Calculated properties

* LiGeS2 (No. 166): r2SCAN+rVV10 net magnetic moment 0.00 μB/formula unit
* Fe3GaSi2 (No. 191): r2SCAN+rVV10 net magnetic moment 0.00 μB/formula unit
* TiTa6V12WS38 (P3): r2SCAN net magnetic moment 0.00 μB/formula unit
* Ra2Ni9B6 (No. 167): r2SCAN net magnetic moment 0.00 μB/formula unit
* Cu3In2GaSe6 (No. 5): HSE06 net magnetic moment 0.00 μB/formula unit
* K2MnO4 (No. 12): r2SCAN+U (remark: the magnetic order is undecided) net magnetic moment 1.00 μB/formula unit
* Hf4Ir4Co2Ni2AlGa3 (No. 42): PBEsol (remark: another spin order may be lower) net magnetic moment 2.25 μB/formula unit
* Sc3Ti2Si3 (No. 193): PBE net magnetic moment 0.00 μB/formula unit